crystal; symmetry; theory; dν/dP of the highest-wavenumber mode [cm-1/GPa]; Grueneisen coefficient of the highest-lying vibrational mode; minimum mode Grüneisen parameter γ_min (ω ≥ 50 cm-1); bulk modulus B [GPa]
rhombohedral zirconium gallium carbide Zr5Ga2C3; R-3m, rhombohedral; DFT-r2SCAN; 3.8; 0.93; 0.93; 146